DFT-r2SCAN run on SrZrF6 (strontium hexafluorozirconate) (Fm-3m, no. 225) finished: unit cell volume (32 atoms) = 697.6 Å³, volume per atom = 21.80 Å³
DFT-r2SCAN run on LiMgAlSe3 (Cm, no. 8) finished: cell volume V (Z = 2) = 290.3 Å³